DFT results

Ti6Zn2C (space group P4/mmm) by HSE -> cell volume V (Z = 1) 135.7 Å³
cubic barium stannate by GGA-PBEsol -> cell volume V (Z = 1) 70.10 Å³
orthorhombic antimony selenide by rev-vdW-DF2 -> cell volume V 547.2 Å³, number of formula units Z 4
Mg2Ge3O8 (space group C2/m) by HSE -> cell volume V 268.1 Å³, number of formula units Z 2, volume per atom 10.31 Å³
orthorhombic HfTaSi (space group Ima2) by GGA-PBEsol -> cell volume V (12 atoms) 202.5 Å³, volume per atom 16.87 Å³
tetragonal AgCu2NbSe4 (space group P-42m) by r²SCAN -> cell volume V (Z = 1) 198.6 Å³, volume per atom 24.83 Å³
hexagonal MoNb2N3 (space group P-62m) by GGA-PBE -> cell volume V (12 atoms) 126.0 Å³
tetragonal Cs2PbClI5 (space group I4mm) by LDA -> cell volume V (Z = 2) 711.8 Å³
triclinic Fe3TaO6 (space group P1) by r²SCAN+U -> cell volume V (Z = 1) 109.2 Å³, volume per atom 10.92 Å³
tetragonal RuPt (space group P4/mmm) by GAM -> cell volume V (Z = 1) 29.33 Å³
tetragonal LuNb2Al4 (space group I4/mmm) by r²SCAN+SOC -> cell volume V (14 atoms) 253.8 Å³
monoclinic Li4NiPtSe4 (space group Cm) by SevenNet-l3i5 (machine-learned potential) -> cell volume V 360.5 Å³, number of atoms in the cell 20
tetragonal Ni2AuIn (space group P4/mmm) by AM05 -> cell volume V 56.45 Å³, number of atoms in the cell 4, volume per atom 14.11 Å³
LiLa2O3H (space group Immm) by MACE-MPA-0 (machine-learned potential) -> cell volume V (14 atoms) 175.3 Å³, volume per atom 12.52 Å³
cubic FeCo (space group Pm-3m) by MACE-MPA-0 (machine-learned potential) -> cell volume V 23.32 Å³, number of formula units Z 1
monoclinic Nd2SiO5 (neodymium monosilicate) (space group C2/c) by r²SCAN -> cell volume V 936.3 Å³, number of atoms in the cell 64
SrCaFeH6 (space group F-43m) by HSE -> cell volume V (36 atoms) 373.4 Å³
trigonal AgLaPt2Al2 (space group P-3m1) by r²SCAN -> cell volume V 116.0 Å³, number of formula units Z 1
cubic perovskite potassium magnesium fluoride by GGA-PBE -> cell volume V 66.23 Å³, number of formula units Z 1, volume per atom 13.25 Å³
orthorhombic PbMn2SeTe2 (space group Imm2) by GGA-PBEsol -> cell volume V 390.2 Å³, number of atoms in the cell 12
rhombohedral Ti2Nb3N5 (space group R-3m) by GGA-PBE -> cell volume V (hexagonal axes, 30 atoms) 309.5 Å³
ZrPd6Sb (space group P4/mmm) by GGA-PBEsol -> cell volume V 126.1 Å³, number of formula units Z 1, volume per atom 15.76 Å³
tetragonal Mo2RuCo (space group P4/mmm) by MACE-MPA-0 (machine-learned potential) -> cell volume V 55.97 Å³, number of atoms in the cell 4
C6H5N3OS (space group P21) by PET-MAD-S 1.6+D3(BJ) (machine-learned potential) -> cell volume V (Z = 2) 328.5 Å³, volume per atom 10.26 Å³
BiScAlN3 (space group P3m1) by GGA-PBEsol -> cell volume V 71.32 Å³, number of formula units Z 1
rhombohedral La2GaAlO6 (space group R-3) by PBE0 -> cell volume V (hexagonal axes) 338.7 Å³, number of formula units Z 3
orthorhombic Ta2W3MoN6 (space group Amm2) by TPSS -> cell volume V 252.4 Å³, number of formula units Z 2, volume per atom 10.52 Å³
monoclinic La3SnO (space group C2/m) by r²SCAN+rVV10 -> cell volume V 582.0 Å³, number of atoms in the cell 20
tetragonal ZrVNi2Si4 (space group P4mm) by PET-OMat-S (machine-learned potential) -> cell volume V 110.6 Å³, number of formula units Z 1
monoclinic Ba2In2O5 (barium indate) (space group P21/c) by LDA -> cell volume V 392.7 Å³, number of formula units Z 2, volume per atom 21.82 Å³
rhombohedral CaCN2 (calcium cyanamide) (space group R-3m) by PET-MAD-S 1.6 (machine-learned potential) -> cell volume V (hexagonal axes, 12 atoms) 175.9 Å³, volume per atom 14.66 Å³
cubic ScRe2 (space group Fd-3m) by r²SCAN -> cell volume V 412.1 Å³, number of formula units Z 8